DFT results

Mg-Ag-Ga compound Mg6AgGa5 in Cmmm, #65; DFT (r2SCAN); product of resistivity and electron mean free path along the least favourable axis: 11.0 ×10⁻¹⁶ Ω m²
Ba-Ga-Al compound BaGa2Al4 in Cmmm, #65; DFT (r2SCAN); product of resistivity and electron mean free path along the least favourable axis: 26.3 ×10⁻¹⁶ Ω m²